Task: estimate the r²SCAN result for cubic AlY₃N (space group Pm3̄m, #221).
Answer: percentage of the positive CTE contribution offset by negative-Grüneisen modes at 300 K (r2SCAN) 0.00 % and mean linear thermal expansion coefficient at 300 K within the full quasi-harmonic approximation (r2SCAN) 8.6 ppm/K

Task: estimate the r²SCAN result for tetragonal Be₂GeO₄ (space group I4̄, #82).
Answer: percentage of the positive CTE contribution offset by negative-Grüneisen modes at 300 K (r2SCAN) 2 % and mean linear thermal expansion coefficient at 300 K within the full quasi-harmonic approximation (r2SCAN) 4.0 ppm/K

Task: estimate the r²SCAN result for Sc5Co4Ag (space group P4/mmm).
Answer: percentage of the positive CTE contribution offset by negative-Grüneisen modes at 300 K (r2SCAN) 0.00 %, mean linear thermal expansion coefficient at 300 K within the full quasi-harmonic approximation (r2SCAN) 12.0 ppm/K and absolute difference between the r2SCAN mean linear thermal expansion coefficient at 300 K and 21 × 10⁻⁶/K 9.6 ppm/K

Task: estimate the r²SCAN result for Nb2GaC MAX phase (space group P63/mmc).
Answer: percentage of the positive CTE contribution offset by negative-Grüneisen modes at 300 K (r2SCAN) 0.00 % and mean linear thermal expansion coefficient at 300 K within the full quasi-harmonic approximation (r2SCAN) 7.1 ppm/K

Task: estimate the r²SCAN result for pyrochlore lanthanum hafnate.
Answer: percentage of the positive CTE contribution offset by negative-Grüneisen modes at 300 K (r2SCAN) 0.00 % and mean linear thermal expansion coefficient at 300 K within the full quasi-harmonic approximation (r2SCAN) 9.6 ppm/K
Experimentally, it has a linear thermal expansion coefficient of 8.76 10⁻⁶/K.